Sn2Mo2S5Se3 [Cm] by HSE06+D3 => calculated smallest direct gap 1.019 eV
mercury(I) perrhenate (HgReO4) [P21/c] by r²SCAN+rVV10 => elastic constant (C44) 7.9 GPa, elastic constant (C55) 11.8 GPa, elastic constant (C66) 20.6 GPa, elastic constant (C15) 4.8 GPa, elastic constant (C25) 1.4 GPa, elastic constant (C35) 0.2 GPa
In3Ga3AlAs7 [P1], neutral arsenic vacancy (site 4 of 7), 28-atom cell by HSE06 hybrid DFT => calculated gap between filled and empty levels 0.000 eV
Ca2CuZn4Ga3 [P-4m2] by r2SCAN meta-GGA => shear modulus 26.9 GPa, Young's modulus 71.2 GPa, Poisson ratio 0.33, density 5.55 g/cm³, hydrostatic bulk modulus 67.5 GPa, universal anisotropy index 0.38